DFT-r2SCAN run on Pd₁₄TaZr in P4/mmm, No. 123 finished: formation energy = -0.38 eV per atom
r2SCAN with HSE06 band edges run on monoclinic lanthanum borate, lanthanum vacancy, in the growth that favours it most (remark: further charges may be stable) finished: formation energy with Fermi level at valence band top (charge +3) = 6.15 eV, formation energy with Fermi level at valence band top (charge +1) = 5.50 eV, formation energy with Fermi level at valence band top (charge -1) = 7.19 eV, formation energy with Fermi level at valence band top (charge -2) = 8.15 eV, formation energy with Fermi level at valence band top (charge -3) = 10.06 eV
DFT-r2SCAN run on Al₈Mg₃Na in P3m1, No. 156 finished: formation energy = 0.01 eV per atom
DFT-r2SCAN run on YMgAlGe2 in P3m1 finished: plasma energy = 1.7 eV, root mean square Fermi speed = 0.39 ×10⁶ m/s, states of both spins at Fermi level = 0.16 per eV per atom, electron phonon coupling lambda = 0.18, transport electron phonon coupling = 0.21, phonon energy below which half of the transport coupling lies = 18 meV
DFT-r2SCAN run on PtSe in P4₂/m, No. 84 finished: energy above hull = 17 meV/atom, cohesive energy = 4.48 eV/atom, density = 11.46 g/cm³, formation energy with spin-orbit coupling = -0.341 eV/atom
DFT-r2SCAN run on Au₂Ca₂Sc in P4/mbm, No. 127 finished: daylight through a 10 nm film = 31 %, width of hyperbolic range = 0.00 eV, mean interband ε2 from 800 to 2500 nm = 40
DFT-HSE06 run on stannite-type Cu₂GeHgTe₄ finished: calculated band gap = 0.35 eV
r2SCAN shifted to the HSE06 gap run on K₂O₇Pu₂ in C2/c, No. 15 finished: calculated onset above band gap = 0.08 eV, onset of direct absorption at 10 per μm = 2.20 eV, direct absorption at 589 nm = 1.1 per μm, efficiency of an ideal solar cell 0.5 μm thick by direct absorption = 19.8 %